Calculated properties

Compound, Symmetry, Theory, Result
CaSc2Ni3, P4/mmm, r²SCAN+rVV10, cell volume (Z = 1) 100.2 Å³; volume per atom 16.69 Å³
cubic Gd2NiPt, No. 225, r²SCAN, unit-cell volume (Z = 4) 332.0 Å³